zinc aluminum tin nitride ZnAl2SnN4 [Pm] by PET-OMAD-S (machine-learned potential) => cell volume (8 atoms) 95.32 Å³
Li3AsO4 (trilithium arsenate) [P-43n] by SevenNet-0 (machine-learned potential) => cell volume (16 atoms) 172.5 Å³
yttrium aluminum nitride Y2AlN3 [C2/m] by DFT (r2SCAN) => cell volume (24 atoms) 312.2 Å³
potassium sodium iron oxide KNaFe4O7 [P63mc] by DFT (r2SCAN) => cell volume (26 atoms) 358.3 Å³, volume per atom 13.78 Å³
lithium copper titanium oxide LiCu3Ti4O12 [Im-3] by DFT (r2SCAN) => cell volume (Z = 2) 395.6 Å³
LiNbO3-type ZnGeO3 [R3c] by rigid-ion Morse (force field) => cell volume (hexagonal axes) 283.4 Å³, number of formula units Z 6, volume per atom 9.447 Å³
ScPS4 (scandium thiophosphate) [Pnna] by r2SCAN+rVV10 => cell volume 576.2 Å³, number of atoms in the cell 24
ordered In0.5Al0.5P [P3m1] by SevenNet-l3i5 (machine-learned potential) => cell volume 282.0 Å³, number of atoms in the cell 12
intermetallic Fe5Ni2 [I4/mmm] by DFT (r2SCAN) => cell volume (Z = 2) 161.3 Å³
BP [Fm-3m] by DFT-PBEsol => cell volume (8 atoms) 79.14 Å³
hafnium manganese antimonide HfMnSb2 [P-3m1] by DFT-PBEsol => cell volume 85.48 Å³, number of formula units Z 1
Ca2AsP [R3m] by r2SCAN+rVV10 => cell volume (hexagonal axes, 24 atoms) 606.0 Å³
Zn2SeS [Cm] by DFT-PBEsol => cell volume 332.7 Å³, number of atoms in the cell 16
RhBiS [P213] by HISS => cell volume (12 atoms) 230.3 Å³, volume per atom 19.19 Å³
Sn3SiGe4 [P-43m] by DFT-PBEsol => cell volume 212.1 Å³, number of formula units Z 1
Sc2AsS [R-3m] by TM => cell volume (hexagonal axes, Z = 3) 226.4 Å³, volume per atom 18.87 Å³
SrCsAsBr6 [P312] by r2SCAN+rVV10 => cell volume (Z = 1) 367.0 Å³
PbO2 (lead(IV) oxide) [Pnma] by DFT (r2SCAN) => cell volume (12 atoms) 160.0 Å³
intermetallic Ni2PdAu [Pmm2] by MACE-MPA-0 (machine-learned potential) => cell volume (4 atoms) 56.40 Å³
Ca3AgAl3Ge2 [P-62m] by DFT (r2SCAN) => cell volume 188.7 Å³, number of atoms in the cell 9, volume per atom 20.97 Å³
intermetallic PdRh2Pt [I-4m2] by TM => cell volume 114.2 Å³, number of formula units Z 2
intermetallic Cs4BaSr3Bi4 [I-42m] by PBE0+SOC => cell volume 1248 Å³, number of formula units Z 2, volume per atom 51.99 Å³
intermetallic Ca8Ga2Al [C2/m] by r2SCAN+rVV10 => cell volume 679.6 Å³, number of formula units Z 2
CsN2O6 [C2/c] by DFT (r2SCAN) => cell volume (Z = 4) 610.2 Å³
hafnium tantalum zirconium nitride HfTa2Zr3N6 [P-6m2] by OFR2 => cell volume (12 atoms) 136.0 Å³, volume per atom 11.33 Å³
magnesium cadmium sulfide MgCd2S3 [Cmc21] by DFT (r2SCAN) => cell volume (24 atoms) 586.3 Å³
intermetallic Zr3Pd3Al2Ga [Amm2] by DFT-PBEsol => cell volume 310.7 Å³, number of atoms in the cell 18
intermetallic Al5Y [P4/mmm] by BEEF-vdW => cell volume 114.6 Å³, number of formula units Z 1
Co2Ni7Cu19 [P4mm] by DFT-PBE => cell volume (Z = 1) 323.1 Å³
antiperovskite manganese copper nitride by r2SCAN+rVV10 (remark: not the ground state) => cell volume 60.27 Å³, number of formula units Z 1
rubidium sodium uranium selenide Rb3NaU3Se8 [C2/m] by r2SCAN+rVV10 => cell volume (Z = 2) 985.2 Å³
ThAg2Hg [Fm-3m] by DFT-PBEsol => cell volume 346.1 Å³, number of atoms in the cell 16